At the r2SCAN meta-GGA level, NaHgPO4 (space group Cmcm) shows a rms displacement along one axis at 298 K (Na) of 0.113 Å, a rms displacement along one axis at 298 K (Hg) of 0.107 Å, a rms displacement along one axis at 298 K (P) of 0.081 Å and a rms displacement along one axis at 298 K (O) of 0.111 Å.
According to r2SCAN meta-GGA, LaCrS3 (space group Pnma) has a rms displacement along one axis at 298 K (La) of 0.079 Å, a rms displacement along one axis at 298 K (Cr) of 0.074 Å and a rms displacement along one axis at 298 K (S) of 0.079 Å.